Simulation summary

L10 NiFe in P4/mmm | PBEsol+DMFT (remark: not the ground state) | maximum long-time d-shell magnetic moment in the paramagnetic phase 2.006 μ_B | largest instantaneous d-shell moment m_inst 2.461 μ_B
Na3Bi2PuS6 in C2/m | DFT (r2SCAN) | electron density-of-states effective mass 6.9 m₀ | NC (300 K) 4.5e+20 per cm³ | spacing of the two lowest conduction bands in the spin channel of the CBM 0.01 eV | DOS effective mass m*_DOS (holes) 23 m₀ | hole effective density of states (Nv) at 300 K 2.8e+21 per cm³ | separation of the two highest valence bands in the VBM spin channel 0.20 eV
Zr2NbSe4 in C2/m | DFT (r2SCAN) (remark: metallic, and in good metals electrons carry most of the heat) | B/G 1.80 | longitudinal speed of sound 4.64 km s⁻¹ | transverse sound velocity 2.62 km s⁻¹ | average sound velocity 2.91 km s⁻¹ | Debye temperature 308 K | minimum lattice contribution to the thermal conductivity 0.69 W/m·K
La2AlI2 in P-3m1 | DFT (r2SCAN) | maximum on-site magnetic moment 0.26 μ_B | saturation magnetization 0.00 T | absolute value of the spin polarization at EF 0.00 % | energy by which FM order is favored over the best competing order -9.1 meV per magnetic atom
YMnIrSi2 in I-4m2 | DFT (r2SCAN) | calculated electronic band gap 0.00 eV
ZrAlSe in P4/nmm | optPBE-vdW (remark: without LO-TO splitting) | maximum zone-center phonon frequency (no LO-TO splitting) 359 1/cm
Be4HfN4 in R3m | DFT (r2SCAN) | magnetic moment 0.00 μB per atom
Fe11Ga13O32 in P-1 | r2SCAN+U shifted to the HSE06 gap | calculated absorption edge offset above Eg 0.07 eV | photon energy at which the direct absorption coefficient reaches 10 μm⁻¹ 1.31 eV | α_direct at λ = 589 nm 0.40 per μm | ideal PCE at 0.5 μm absorber thickness (direct transitions only) 25.1 %
Bi4CoAl7O18 in P2, (001) surface, ending in Bi (out of BiAl) over 2 O, Al (out of BiAl), O, O and CoAlO, from the bulk band edges | r2SCAN+U | surface electron affinity 2.70 eV
Hg2PbGeP4 in I-4 | DFT (r2SCAN) | MFP below which phonons contribute 50% of κ_lat at 300 K (r²SCAN, BTE) 83.4 nm | four-phonon scattering rate of heat-carrying phonons normalized to their total rate at 300 K (Boltzmann equation, r2SCAN functional) 24.6 %
Chevrel phase InMo6Se8 in R-3 | DFT (r2SCAN) | volume-specific absorption cross-section σ_abs/V of a small sphere in H₂O (400–700 nm) 7.2 μm²/μm³ | volume-specific absorption cross-section σ_abs/V of a small sphere in H₂O (700–1350 nm) 3.4 μm²/μm³
W2Nb in Cmmm, on the lattice of W2Mo | hybrid DFT (HSE06) | density of states N(E) averaged over approximately EF ± 0.2 eV 0.359 states/eV per atom
RbHSO3 in P-1 | DFT (r2SCAN) | electron effective mass 1.41 m₀
Pd2RhSe2 in Ibam | DFT (r2SCAN) | plasma frequency 3.32 eV | root-mean-square Fermi velocity 4.40 ×10⁵ m/s | λ × ρ0 20.9 ×10⁻¹⁶ Ω m² | minimum plasma frequency 3.22 eV | highest plasma frequency ωp in any direction 3.42 eV | resistivity × MFP along the best axis 19.1 ×10⁻¹⁶ Ω m²
Ti3TaAl2N2 in P3m1 | PET-MAD-S 1.6 (machine-learned potential) | formation energy per atom -1.18 eV/atom
SrSbSe2F in P4/nmm | HSE06 + spin-orbit coupling | Seebeck coefficient Sa of the undoped material at 900 K -15 uV/K
HfAlB4 in Immm | DFT (r2SCAN) | volume-specific absorption cross-section σ_abs/V of a small sphere in H₂O (400–700 nm) 14 μm²/μm³ | volume-specific absorption cross-section σ_abs/V of a small sphere in H₂O (700–1350 nm) 7.0 μm²/μm³
SrIrSi2 in Cmcm | DFT (r2SCAN) | ρλ along the worst axis 35.1 ×10⁻¹⁶ Ω m²
RbH2PO2 in Pnma | hybrid DFT (HSE06) | calculated electronic band gap 6.84 eV
Co3SnO8 in P63mc | r2SCAN+U | electron density-of-states effective mass 11 m₀ | NC (300 K) 9.3e+20 per cm³ | spacing of the two lowest conduction bands in the spin channel of the CBM 0.00 eV | separation between Ec↑ and Ec↓ 0.12 eV | hole eff. mass 7.0 m₀ | DOS effective mass m*_DOS (holes) 8.9 m₀
Cd2HgTe3 in Cmc21 | DFT (r2SCAN) | volume 35.4 Å³/atom
LiAgCaCl4 in Imma | DFT (r2SCAN) | energy above the ground-state hull 18 meV per atom | cohesive energy 3.61 eV/atom | ρ_calc 2.92 g cm⁻³
NiZnGa4 in I4/mcm | DFT (r2SCAN) | electron occupation of the 3d subshell per nickel atom 8.9 | centre of gravity of the occupied Ni 3d states with respect to the Fermi energy -2.33 eV | electron occupation of the 3d subshell per zinc atom 9.9 | centre of gravity of the occupied Zn 3d states with respect to the Fermi energy -7.82 eV | electron occupation of the 4s subshell per gallium atom 1.2 | centre of gravity of the occupied Ga 4s states with respect to the Fermi energy -6.15 eV
KNdS2(0001)/SbI3(0001) | r2SCAN+rVV10 | ideal work of separation 0.206 J m⁻² | shortest interatomic distance across the interface 3.61 angstrom | interface dipole potential -1.30 eV
Na3MnF7 in Cm | r2SCAN+U | hole effective density of states (Nv) at 300 K 3.8e+21 per cm³ | separation of the two highest valence bands in the VBM spin channel 0.32 eV | energy spacing ΔE between the α- and β-spin valence-band tops 0.01 eV
Ti2H3Se in P-3m1 | DFT (r2SCAN) | modulus of rigidity 28 GPa | E-modulus 72 GPa
CsAgPuCl6 in P-31c | r2SCAN+rVV10 | energy above the ground-state hull 56 meV per atom | cohesive energy 3.59 eV/atom | ρ_calc 3.69 g cm⁻³ | E_form (SOC) -1.881 eV/atom
MgSnSe2 in P4/mmm | DFT (r2SCAN) | volume 24.3 Å³/atom
Tl4Dy3TmS8 in R-3m | r2SCAN+rVV10 | average Bader charge of Tl 0.62 e | average Bader charge of Dy 1.95 e | average Bader charge of Tm 1.97 e | average Bader charge of S -1.28 e
Zn2InGaAl2Sn2N8 in Pc, N vacancy | the study of a defect in DD-RSH-CAM (with r2SCAN+rVV10's lattice and size correction) | energy distance from the anion vacancy's deepest charge transition level to the closer band edge with the DD-RSH-CAM hybrid functional 0.47 eV
La2O2Te(101)/Sc2O2S(0001) | r2SCAN+rVV10 | ideal work of separation 0.592 J m⁻² | shortest interatomic distance across the interface 1.94 angstrom | interface dipole potential -1.14 eV
La4ScAu2Bi in I4/mcm | r2SCAN+rVV10 | formation energy per atom -0.77 eV/atom